Simulation summary

When intermetallic Y₃Ir₂ (P3̄m1) is calculated with DFT (r2SCAN), the worst-axis ρ0λ is 20.6 ×10⁻¹⁶ Ω m². When ordered PtGa₀.₇₅Al₀.₂₅ (R3) is calculated with DFT (r2SCAN), the worst-axis ρ0λ is 29.2 ×10⁻¹⁶ Ω m².